DFT results

NbMoF₆ (P4/mmm) by PBEsol (remark: doubtful: the cell isn't fully relaxed) → unit cell volume 131.7 Å³, number of formula units Z 1
NaLaV₂O₅F (Pmma) by r2SCAN → unit cell volume (Z = 2) 228.6 Å³, volume per atom 11.43 Å³
HfMo₃N₄ (C2/m) by vdW-DF-cx → unit cell volume 166.0 Å³, number of atoms in the cell 16
ordered Cs₀.₅K₂.₅Sb (P3m1) by r2SCAN → unit cell volume (8 atoms) 362.2 Å³
CdCl2 (Pbcn) by PET-OMat-S (machine-learned potential) → unit cell volume (Z = 4) 307.5 Å³, volume per atom 25.62 Å³
C (Fd-3m) by WC → unit cell volume (8 atoms) 45.23 Å³
Si2CO2 (I41/amd) by r2SCAN+rVV10 → unit cell volume (20 atoms) 219.4 Å³
In₅Ga₃As₈ (C2/m) by HSE12s → unit cell volume 684.1 Å³, number of formula units Z 2